Simulation summary

- rhombohedral ZnGeF₆ [R3̄]: r2SCAN meta-GGA volume of the conventional unit cell (hexagonal axes) 283.9 Å³, number of formula units Z 3, volume per atom 11.83 Å³
- rhombohedral LaSc₂Zr [R3m]: r2SCAN meta-GGA volume of the conventional unit cell (hexagonal axes) 322.0 Å³, number of formula units Z 3
- In6PAs5 [Pm]: r2SCAN meta-GGA unit cell volume 336.2 Å³, number of formula units Z 1
- cubic PtNi₇ [Fm3̄m]: PET-OMat-S (machine-learned potential) unit-cell volume 367.7 Å³, number of atoms in the cell 32
- yellow InCl: DFT (PBEsol) cell volume V 1753 Å³, number of atoms in the cell 64, volume per atom 27.39 Å³
- orthorhombic La₃AsTe₃ [Pnma]: r2SCAN+rVV10 unit cell volume (Z = 4) 933.0 Å³
- orthorhombic Bi₂Se₃ [Pnma]: rVV10 unit-cell volume 591.9 Å³, number of formula units Z 4
- hexagonal W₂Ir₃Pt₃ [P6̄m2]: SevenNet-l3i5 (machine-learned potential) conventional cell volume 121.7 Å³, number of formula units Z 1, volume per atom 15.21 Å³
- orthorhombic LaSc₂N₃ [Imm2]: r2SCAN meta-GGA cell volume V 169.8 Å³, number of atoms in the cell 12
- B1 GdN: MACE-MPA-0 (machine-learned potential) unit cell volume (Z = 4) 124.3 Å³, volume per atom 15.54 Å³
- Ba3GeO [Pm-3m]: r2SCAN+rVV10 unit cell volume (Z = 1) 152.6 Å³, volume per atom 30.51 Å³
- orthorhombic Al₂GaP₂As [Imm2]: GFN1-xTB (tight binding) volume of the unit cell 262.2 Å³, number of atoms in the cell 12